{"compound": "o-SiP2", "space_group": "Pnma", "system": "temp. 600 K", "method": "r²SCAN+rVV10", "median speed (heat carriers along the best direction) [km/s]": 3.3, "median lifetime (heat carriers along the best direction) [ps]": 16}
{"compound": "SrSiTeO6", "space_group": "P312", "system": "temp. 300 K", "method": "r²SCAN", "median speed (heat carriers along the best direction) [km/s]": 2.6, "median lifetime (heat carriers along the best direction) [ps]": 11}
{"compound": "Sr2Ca2Bi2O", "space_group": "I4/mmm", "system": "temp. 300 K", "method": "r²SCAN+rVV10", "median speed (heat carriers along the worst direction) [km/s]": 1.4, "median lifetime (heat carriers along the worst direction) [ps]": 25}
{"compound": "CrAsSe3", "space_group": "Pnma", "system": "at 300 K", "method": "r²SCAN+rVV10", "median speed (heat carriers along the worst direction) [km/s]": 1.3, "median lifetime (heat carriers along the worst direction) [ps]": 32}